r2SCAN meta-GGA predicts that PtCuGa (space group #156) has an electrons per atom (filled shells, Ga 4p) of 2.4 and a band centre from the Fermi level (filled shells, Ga 4p) of -4.71 eV.

r²SCAN+rVV10 with HSE06 band edges predicts that a missing potassium atom (v_K) in potassium lanthanum sulfide (space group #166) (under the most favorable growth conditions for the defect) (remark: further charges may be stable) has a formation energy with Fermi level at valence band top (charge +3) of 0.54 eV, a formation energy with Fermi level at valence band top (charge +1) of 1.52 eV, a formation energy with Fermi level at valence band top (charge 0) of 2.02 eV and a formation energy with Fermi level at valence band top (charge -1) of 2.59 eV.